First-principles data

Q: What does DFT (PBE) give for Ti2Pt3 (I41/a)?
A: The density is 14.42 g/cm³, the energy above competing phases is 32 meV/atom, the cohesive energy is 6.35 eV/atom and the states at Fermi level is 0.56 per eV per atom.

Task: estimate the r²SCAN+rVV10 result for Hf6CoTe2 (P-62m).
Answer: density 12.73 g/cm³, energy above competing phases -14 meV/atom, cohesive energy 6.07 eV/atom and states at Fermi level 0.49 per eV per atom

Task: estimate the r2SCAN meta-GGA result for YbAuSb (P63mc).
Answer: density 11.30 g/cm³, cohesive energy 3.57 eV/atom and states at Fermi level 0.15 per eV per atom

Task: estimate the r2SCAN meta-GGA result for Pa2SbP (R-3m).
Answer: density 10.05 g/cm³, cohesive energy 5.69 eV/atom and states at Fermi level 1.431 per eV per atom

Q: What does r2SCAN meta-GGA give for PtRh2O4 (P21/c)?
A: The density is 9.95 g/cm³, the energy above competing phases is 119 meV/atom and the cohesive energy is 4.69 eV/atom.

Q: What does r2SCAN meta-GGA give for BeMoO4 (F-43m)?
A: The density is 2.38 g/cm³ and the cohesive energy is 5.82 eV/atom.

Task: estimate the DFT (PBE) result for Sr2MgTeO6 (P21/c).
Answer: density 5.44 g/cm³, energy above competing phases -39 meV/atom and cohesive energy 4.86 eV/atom

Task: estimate the r2SCAN meta-GGA result for Pt3Cd (Pm-3m).
Answer: density 18.05 g/cm³, energy above competing phases -8 meV/atom, cohesive energy 4.77 eV/atom and states at Fermi level 0.99 per eV per atom

Q: What does r²SCAN+rVV10 give for AgGa2Cl8 (C2/m)?
A: The density is 3.02 g/cm³, the energy above competing phases is -1 meV/atom and the cohesive energy is 2.95 eV/atom.

Task: estimate the r2SCAN meta-GGA result for Y2IO6Cl (P21212).
Answer: density 4.99 g/cm³, energy above competing phases 48 meV/atom and cohesive energy 4.91 eV/atom

Task: estimate the r2SCAN meta-GGA result for WFeGe (F-43m).
Answer: density 11.88 g/cm³, energy above competing phases 75 meV/atom and cohesive energy 5.46 eV/atom

Task: estimate the r2SCAN meta-GGA result for ZrPoO4 (C2/c).
Answer: density 7.79 g/cm³ and cohesive energy 5.57 eV/atom

Task: estimate the DFT (PBE) result for NaB2F7 (C2/c).
Answer: density 1.92 g/cm³, energy above competing phases 4 meV/atom and cohesive energy 5.07 eV/atom

Task: estimate the r²SCAN+rVV10 result for Ti2WS8 (Pm).
Answer: density 4.27 g/cm³, energy above competing phases 27 meV/atom and cohesive energy 4.96 eV/atom

Task: estimate the r²SCAN+U result for MnFeCrO4 (Imma).
Answer: density 4.99 g/cm³ and energy above competing phases 36 meV/atom

Q: What does r2SCAN meta-GGA give for K2CoCl4 (P21/m)?
A: The density is 2.31 g/cm³, the energy above competing phases is -12 meV/atom and the cohesive energy is 3.41 eV/atom.

Task: estimate the r2SCAN meta-GGA result for BaBeGeO4 (I-4).
Answer: density 4.60 g/cm³ and cohesive energy 5.64 eV/atom

Task: estimate the r2SCAN meta-GGA result for HfNi3B2 (P6222).
Answer: density 10.25 g/cm³, energy above competing phases 101 meV/atom, cohesive energy 5.97 eV/atom and states at Fermi level 0.67 per eV per atom

Q: What does r2SCAN meta-GGA give for CaFe2O2S2 (C2/c)?
A: The density is 3.07 g/cm³, the energy above competing phases is 26 meV/atom and the cohesive energy is 4.89 eV/atom.

Task: estimate the r2SCAN meta-GGA result for HfTe (P-6m2).
Answer: density 10.87 g/cm³, energy above competing phases 35 meV/atom, cohesive energy 5.12 eV/atom and states at Fermi level 0.09 per eV per atom

Q: What does r2SCAN meta-GGA give for ZrSiO (P4/nmm)?
A: The density is 5.66 g/cm³, the energy above competing phases is 260 meV/atom, the cohesive energy is 6.34 eV/atom and the states at Fermi level is 0.18 per eV per atom.

Q: What does r2SCAN meta-GGA give for ScRh4Zn3 (Im-3m)?
A: The density is 9.70 g/cm³, the cohesive energy is 4.42 eV/atom and the states at Fermi level is 0.39 per eV per atom.

Q: What does r²SCAN+rVV10 give for RbPdSn3 (P63/mmc)?
A: The density is 6.87 g/cm³, the cohesive energy is 3.36 eV/atom and the states at Fermi level is 0.39 per eV per atom.

Q: What does r2SCAN meta-GGA give for Li2PdPb (F-43m)?
A: The density is 8.02 g/cm³, the cohesive energy is 2.98 eV/atom and the states at Fermi level is 0.33 per eV per atom.

Q: What does r2SCAN meta-GGA give for TiPtGa (P63/mmc)?
A: The density is 11.33 g/cm³, the energy above competing phases is 17 meV/atom, the cohesive energy is 5.29 eV/atom and the states at Fermi level is 0.43 per eV per atom.

Q: What does r2SCAN meta-GGA give for cubic antiperovskite Ca3GeO (Pm-3m)?
A: The density is 3.33 g/cm³, the energy above competing phases is -20 meV/atom and the cohesive energy is 4.34 eV/atom.

Task: estimate the r2SCAN meta-GGA result for NiRuP (P-62m).
Answer: density 8.57 g/cm³, energy above competing phases 165 meV/atom, cohesive energy 5.21 eV/atom and states at Fermi level 0.72 per eV per atom

Task: estimate the r2SCAN meta-GGA result for CsRbO (F-43m).
Answer: density 4.60 g/cm³ and cohesive energy 2.47 eV/atom

Q: What does r²SCAN+rVV10 give for BaCdSbF (P4/nmm)?
A: The density is 6.36 g/cm³, the energy above competing phases is -37 meV/atom and the cohesive energy is 3.86 eV/atom.

Q: What does r2SCAN meta-GGA give for KFeZr2Se5 (P21/m)?
A: The density is 4.64 g/cm³ and the cohesive energy is 4.59 eV/atom.

Task: estimate the r²SCAN+rVV10 result for Cu2GaAlSe4 (I-4).
Answer: density 5.22 g/cm³, energy above competing phases 1 meV/atom and cohesive energy 3.88 eV/atom

Q: What does r2SCAN meta-GGA give for LiIrGa (P63/mmc)?
A: The density is 11.64 g/cm³, the energy above competing phases is 46 meV/atom, the cohesive energy is 4.30 eV/atom and the states at Fermi level is 0.31 per eV per atom.